DFT results

Crystal & Symmetry & Functional & Result \\
\hline
HfRb2I4Br2 & #139 & r2SCAN+rVV10 & mean atoms-in-molecules (AIM) charge on Rb 0.86 e; mean atoms-in-molecules (AIM) charge on Hf 2.18 e; mean atoms-in-molecules (AIM) charge on I -0.64 e; mean atoms-in-molecules (AIM) charge on Br -0.67 e \\
AlCdLa3S7 & #173 & DFT-r2SCAN & 3p orbital population per S atom (occupied states) 4.8; occupied S 3p band centre relative to the VBM -1.79 eV \\
Ga3Ag4Mg4 & #12 & DFT-r2SCAN & ε′(633 nm) -13; absorptive part ε2 of the complex permittivity for 633 nm light 32 \\
Sc2Sr3O5Br2 & #139 & r2SCAN+rVV10 shifted to the HSE06 gap & absorption threshold for vertical transitions at α = 1 μm⁻¹ 6.02 eV; calculated absorption edge offset above Eg 0.22 eV; absorption threshold for vertical transitions at α = 10 μm⁻¹ 6.54 eV; direct optical absorption coefficient α at λ = 589 nm 0.00 per μm; ideal solar cell efficiency for a 0.5 μm thick absorber with direct absorption only 0.0 % \\
UNiRbTe3 & #11 & r2SCAN+rVV10 & DOS spin polarization at EF 58 % \\
BiLaSrBaO6 & #2 & DFT-r2SCAN & calculated minimum direct band gap 2.74 eV; bandgap calculated with spin–orbit coupling (SOC) 2.58 eV \\
K2BiMoO8P & #73 & DFT-r2SCAN & C11 109 GPa; C12 38.0 GPa; C13 22.5 GPa; C22 117 GPa; C23 26.4 GPa; C33 86.2 GPa \\
IrNiFeV & #47 & DFT-r2SCAN & bulk modulus 221 GPa \\